Q: What does GGA-PBEsol give for Pb2Zn2Se3Te (space group #5)?
A: The mean distance from the Pb site to its 4 nearest neighbours is 2.988 Å.